Simulation summary

r2SCAN+U gives NiZrF6 (space group Fm-3m) a cell volume of 514.2 Å³, a number of formula units Z of 4 and a volume per atom of 16.07 Å³.